{"compound": "Co₂F₅", "space_group": "Cc", "method": "r2SCAN+U", "mean Bader basin volume (Co) [Å³]": 8.5, "mean Bader basin volume (F) [Å³]": 12.9}
{"compound": "Ag₆Zn₄Al", "space_group": "Cmcm", "method": "r²SCAN", "mean Bader basin volume (Ag) [Å³]": 18.7, "mean Bader basin volume (Zn) [Å³]": 13.4, "mean Bader basin volume (Al) [Å³]": 11.2}